DFT results

r²SCAN and r²SCAN+rVV10 run on CaLaAsS (R3m) (remark: signs depend on the cell's orientation) finished: electronic contribution to the electro-optic coefficient r33 = -2.55 pm/V, electronic contribution to the electro-optic coefficient r13 = 0.47 pm/V, electronic contribution to the electro-optic coefficient r22 = -1.31 pm/V, electronic contribution to the electro-optic coefficient r51 = 0.54 pm/V
r²SCAN and r²SCAN+rVV10 run on AgCdAlTe3 (Cm) (remark: signs depend on the cell's orientation) finished: electronic contribution to the electro-optic coefficient r11 = -5.42 pm/V, electronic contribution to the electro-optic coefficient r33 = 3.81 pm/V, electronic contribution to the electro-optic coefficient r31 = 2.84 pm/V, electronic contribution to the electro-optic coefficient r53 = 2.88 pm/V, electronic contribution to the electro-optic coefficient r21 = 1.71 pm/V, electronic contribution to the electro-optic coefficient r62 = 1.68 pm/V
DFT (r2SCAN) run on YAgCr2O8 (I-4) (remark: signs depend on the cell's orientation) finished: electronic contribution to the electro-optic coefficient r51 = 2.65 pm/V, electronic contribution to the electro-optic coefficient r13 = 2.44 pm/V, electronic contribution to the electro-optic coefficient r63 = -0.17 pm/V, electronic contribution to the electro-optic coefficient r41 = -0.19 pm/V
DFT (r2SCAN) run on Zn2P2S7 (C2) (remark: signs depend on the cell's orientation) finished: electronic contribution to the electro-optic coefficient r12 = 2.80 pm/V, electronic contribution to the electro-optic coefficient r61 = 2.98 pm/V, electronic contribution to the electro-optic coefficient r32 = -1.98 pm/V, electronic contribution to the electro-optic coefficient r43 = -2.24 pm/V, electronic contribution to the electro-optic coefficient r63 = -0.89 pm/V, electronic contribution to the electro-optic coefficient r22 = 0.34 pm/V
DFT (r2SCAN) run on chalcopyrite AgAlS2 (I-42d) (remark: signs depend on the cell's orientation) finished: electronic contribution to the electro-optic coefficient r41 = -0.52 pm/V, electronic contribution to the electro-optic coefficient r63 = -0.49 pm/V
r²SCAN and r²SCAN+rVV10 run on Bi2TeS2 (R3m) (remark: signs depend on the cell's orientation) finished: electronic contribution to the electro-optic coefficient r33 = -2.64 pm/V, electronic contribution to the electro-optic coefficient r51 = -3.23 pm/V, electronic contribution to the electro-optic coefficient r22 = -4.00 pm/V, electronic contribution to the electro-optic coefficient r13 = -1.94 pm/V
DFT (r2SCAN) run on Zn2Sc2O5 (R3m) (remark: signs depend on the cell's orientation) finished: electronic contribution to the electro-optic coefficient r22 = 0.89 pm/V, electronic contribution to the electro-optic coefficient r33 = 0.17 pm/V, electronic contribution to the electro-optic coefficient r51 = -0.04 pm/V, electronic contribution to the electro-optic coefficient r13 = -0.04 pm/V
DFT (r2SCAN) run on Ga3SiCN3 (Pm) (remark: signs depend on the cell's orientation) finished: electronic contribution to the electro-optic coefficient r23 = -0.39 pm/V, electronic contribution to the electro-optic coefficient r42 = -0.39 pm/V, electronic contribution to the electro-optic coefficient r62 = 0.56 pm/V, electronic contribution to the electro-optic coefficient r11 = -0.58 pm/V, electronic contribution to the electro-optic coefficient r53 = 0.45 pm/V, electronic contribution to the electro-optic coefficient r21 = 0.58 pm/V
DFT (r2SCAN) run on cobaltite (cobalt sulfarsenide) (remark: signs depend on the cell's orientation) finished: electronic contribution to the electro-optic coefficient r33 = 0.65 pm/V, electronic contribution to the electro-optic coefficient r23 = 0.23 pm/V, electronic contribution to the electro-optic coefficient r42 = 0.23 pm/V, electronic contribution to the electro-optic coefficient r13 = 0.01 pm/V, electronic contribution to the electro-optic coefficient r51 = 0.01 pm/V
DFT (r2SCAN) run on ordered Mg0.5Hg0.5S (I-42d) (remark: signs depend on the cell's orientation) finished: electronic contribution to the electro-optic coefficient r63 = -2.75 pm/V, electronic contribution to the electro-optic coefficient r41 = -2.71 pm/V
DFT (r2SCAN) run on Sr2LaTaN4 (Pmn2_1) (remark: signs depend on the cell's orientation) finished: electronic contribution to the electro-optic coefficient r33 = 2.61 pm/V, electronic contribution to the electro-optic coefficient r23 = -1.26 pm/V, electronic contribution to the electro-optic coefficient r13 = -0.81 pm/V, electronic contribution to the electro-optic coefficient r42 = -1.15 pm/V, electronic contribution to the electro-optic coefficient r51 = -0.83 pm/V
r²SCAN and r²SCAN+rVV10 run on InAlSb2 (R3m) (remark: signs depend on the cell's orientation) finished: electronic contribution to the electro-optic coefficient r33 = -4.85 pm/V, electronic contribution to the electro-optic coefficient r22 = 3.21 pm/V, electronic contribution to the electro-optic coefficient r51 = 1.89 pm/V, electronic contribution to the electro-optic coefficient r13 = 1.90 pm/V
DFT (r2SCAN) run on SrGaGeH (P3m1) (remark: signs depend on the cell's orientation) finished: electronic contribution to the electro-optic coefficient r33 = -3.51 pm/V, electronic contribution to the electro-optic coefficient r13 = -0.68 pm/V, electronic contribution to the electro-optic coefficient r51 = -1.03 pm/V, electronic contribution to the electro-optic coefficient r22 = -0.73 pm/V
DFT (r2SCAN) run on K6MgO4 (P6_3mc) (remark: signs depend on the cell's orientation) finished: electronic contribution to the electro-optic coefficient r33 = 1.05 pm/V, electronic contribution to the electro-optic coefficient r13 = 0.05 pm/V, electronic contribution to the electro-optic coefficient r51 = 0.05 pm/V
r²SCAN and r²SCAN+rVV10 run on ordered Cd0.6Zn0.4Te0.2Se0.8 (Imm2) (remark: signs depend on the cell's orientation) finished: electronic contribution to the electro-optic coefficient r42 = 3.05 pm/V, electronic contribution to the electro-optic coefficient r23 = 2.94 pm/V, electronic contribution to the electro-optic coefficient r51 = -2.24 pm/V, electronic contribution to the electro-optic coefficient r13 = -2.22 pm/V, electronic contribution to the electro-optic coefficient r33 = 0.48 pm/V
DFT (r2SCAN) run on ordered Mg0.5Zn0.5Se0.5S0.5 (P3m1) (remark: signs depend on the cell's orientation) finished: electronic contribution to the electro-optic coefficient r22 = 0.95 pm/V, electronic contribution to the electro-optic coefficient r13 = 0.53 pm/V, electronic contribution to the electro-optic coefficient r51 = 0.53 pm/V, electronic contribution to the electro-optic coefficient r33 = -0.64 pm/V
DFT (r2SCAN) run on BaSi7P10 (P1) (remark: signs depend on the cell's orientation) finished: electronic contribution to the electro-optic coefficient r11 = 3.19 pm/V, electronic contribution to the electro-optic coefficient r32 = 3.08 pm/V, electronic contribution to the electro-optic coefficient r43 = 3.11 pm/V, electronic contribution to the electro-optic coefficient r51 = -2.26 pm/V, electronic contribution to the electro-optic coefficient r13 = -2.27 pm/V, electronic contribution to the electro-optic coefficient r62 = -1.70 pm/V